Computed values

When Ca5As4 in Cmce (at 600 K) is calculated with r2SCAN+rVV10, the intragrain lattice thermal conductivity along a for a grain size of 100 nm is 0.95 W/(m K), the phonon thermal conductivity in the b direction inside one 100 nm grain is 0.90 W/(m K) and the c-axis κph within one 100 nm crystallite is 1.1 W/(m K).